## NiCo2TiO6 (R3, no. 146)
PET-OMat-S (machine-learned potential) results
volume of the unit cell (hexagonal axes, 30 atoms): 283.5 Å³

## H8Ni3P2O12 (P21/c, no. 14)
GGA-PBEsol results
unit cell volume: 404.9 Å³
number of formula units Z: 2

## MgCd2Hg2Se5 (R3m, no. 160)
GGA-PBEsol results
unit cell volume (hexagonal axes): 843.9 Å³
number of atoms in the cell: 30

## W2Fe21C6 (Fm-3m)
GGA-PBE results
unit-cell volume (116 atoms): 1147 Å³
volume per atom: 9.890 Å³

## LiMnF3 (Pna21, no. 33)
GGA-PBE results
unit cell volume (Z = 4): 263.6 Å³

## YHfAl6 (P-6m2, no. 187)
PET-OMat-S (machine-learned potential) results
cell volume: 145.9 Å³
number of formula units Z: 1

## NdPtAsO (Pmmn, no. 59)
r2SCAN+rVV10 results
unit cell volume: 427.9 Å³
number of atoms in the cell: 24

## BiPO4 (Cmcm, no. 63)
GGA-PBEsol results
unit cell volume: 319.2 Å³
number of atoms in the cell: 24

## W2MoS3Se3 (Cm)
optB88-vdW results
unit cell volume: 359.4 Å³
number of atoms in the cell: 18

## ZnBeTe2 (Pna21, no. 33)
r²SCAN results
cell volume (16 atoms): 406.7 Å³

## Zr3Co2NiSi3 (P3m1, no. 156)
BEEF-vdW results
unit cell volume (Z = 1): 151.1 Å³

## NO2 (Cm, no. 8)
r2SCAN+D4 results
unit-cell volume (12 atoms): 153.1 Å³

## FrAuNpSe3 (Cmcm, no. 63)
r2SCAN+rVV10 results
conventional cell volume (Z = 4): 725.3 Å³
volume per atom: 30.22 Å³

## HfSnPt2S8 (C2/m, no. 12)
GGA-PBEsol results
unit-cell volume: 505.1 Å³
number of formula units Z: 2

## MgTeO4 (Cmmm, no. 65)
r²SCAN results
unit cell volume: 133.3 Å³
number of atoms in the cell: 12

## RhPd4Ga2Ge (Pbam)
r2SCAN+rVV10 results
unit cell volume: 229.1 Å³
number of formula units Z: 2
volume per atom: 14.32 Å³

## ScGa2Zr3N6 (C2/m, no. 12)
MACE-MPA-0 (machine-learned potential) results
volume of the conventional unit cell (24 atoms): 276.4 Å³
volume per atom: 11.52 Å³

## Li3AgTe2 (Cmcm, no. 63)
r²SCAN results
unit-cell volume (Z = 8): 1123 Å³
volume per atom: 23.39 Å³

## HfPtCd (P21/m, no. 11)
PET-OMat-S (machine-learned potential) results
unit cell volume (6 atoms): 113.9 Å³

## HfSiO4 (I41/amd, no. 141)
MACE-MPA-0+D3(BJ) (machine-learned potential) results
unit cell volume: 260.4 Å³
number of formula units Z: 4

## WGa (Cmcm, no. 63)
GGA-PBEsol results
unit cell volume (8 atoms): 119.8 Å³
volume per atom: 14.98 Å³

## Zn2GeS4 (I-42m, no. 121)
r2SCAN+rVV10 results
unit cell volume (14 atoms): 291.5 Å³
volume per atom: 20.82 Å³

## Rh2Cd5 (Pbam, no. 55)
r²SCAN results
unit-cell volume (14 atoms): 264.3 Å³

## YZnF5 (C2/c, no. 15)
r²SCAN results
conventional cell volume (28 atoms): 406.3 Å³

## Ga2NP (R3m, no. 160)
SevenNet-0 (machine-learned potential) results
unit cell volume (hexagonal axes): 200.9 Å³
number of formula units Z: 3

## Bi(IO3)(SO4) (P21/c, no. 14)
r2SCAN+rVV10 results
volume of the conventional unit cell: 512.4 Å³
number of atoms in the cell: 40
volume per atom: 12.81 Å³

## TaSi4C5 (R3m, no. 160)
GGA-PBE results
unit-cell volume (hexagonal axes): 338.3 Å³
number of atoms in the cell: 30

## CsTlCu2Ti2Se6 (Pm, no. 6)
r²SCAN results
unit cell volume: 297.4 Å³
number of atoms in the cell: 12
volume per atom: 24.79 Å³

## Hf2NS2 (R-3m, no. 166)
r²SCAN results
volume of the conventional unit cell (hexagonal axes, Z = 3): 265.7 Å³

## CdCo2AsP (I4mm, no. 107)
HSE06 results
remark: doubtful
cell volume V (Z = 2): 144.0 Å³

## Ba2SiF8 (C2/m, no. 12)
r²SCAN results
unit cell volume (Z = 2): 363.9 Å³

## CrTiSbO6 (P-421m, no. 113)
r2SCAN+U results
unit-cell volume (Z = 2): 193.5 Å³